Calculated properties

WTeO6 in P-3 by r²SCAN → median ħω of optical transitions 5.215 eV, E − E(R-3 ordering) -0.626 meV atom⁻¹
Ba2LaAcO4Br2 in Amm2 by r²SCAN → median ħω of optical transitions 8.569 eV
Mg4NbSbAs6 in Cm by r²SCAN → median ħω of optical transitions 3.049 eV
SiSe2 in Ibam, at 4 GPa by r2SCAN+D3(BJ) → median ħω of optical transitions 6.292 eV
HfTiZr2S2Se6 in Pm, 1 + 1 superlattice by r2SCAN0 → median ħω of optical transitions 4.964 eV
Mg8Si3GeO16 in Pm by GGA-PBEsol → median ħω of optical transitions 11.52 eV
PbS2 in Pnnm by r2SCANh → median ħω of optical transitions 4.833 eV
CdSe in I-43m by GGA-PBEsol → median ħω of optical transitions 4.350 eV
SnPb5S3Te2Se in Cm by M11 → median ħω of optical transitions 7.864 eV
HfPtS3Te in P3m1, +3% uniaxial strain along [0001] by TPSS → median ħω of optical transitions 2.814 eV
Sr2Bi2O7 in C2/m by GGA-PBEsol → median ħω of optical transitions 5.027 eV
Cs6BiSbTe6 in R3m by r²SCAN → median ħω of optical transitions 4.808 eV
CsRbK2Sr4Bi4 in I4mm, -0.8% biaxial strain in the (001) plane by GGA-PBEsol → median ħω of optical transitions 2.857 eV, energy relative to the unstrained structure 0.445 meV atom⁻¹, mean in-plane stress σ∥ (positive = tensile) -0.175 GPa
PbSrPBr in R3m by HSE06+BSE → median ħω of optical transitions 3.966 eV
paratellurite (TeO2), +3% biaxial strain in the (001) plane by GGA-PBEsol → median ħω of optical transitions 5.424 eV, energy relative to the unstrained structure 6.017 meV atom⁻¹, mean in-plane stress σ∥ (positive = tensile) 2.324 GPa
Cd4SeTe3 in R3m by CAM-B3LYP → median ħω of optical transitions 7.774 eV
Na2TeF6 in P-31m, P-31m order with 33% unlike pairs by GGA-PBEsol → median ħω of optical transitions 5.207 eV, E − E(P312 ordering) 365.9 meV atom⁻¹
Ba2GeS3 in C2/c, on the lattice of Sr2GeS3 by GGA-PBEsol → median ħω of optical transitions 4.542 eV
K5H4Cl in R-3m by GGA-PBEsol → median ħω of optical transitions 6.986 eV
Cs4BiAsO5 in Cm, on the lattice of Cs4BiSbO5 by r²SCAN → median ħω of optical transitions 8.153 eV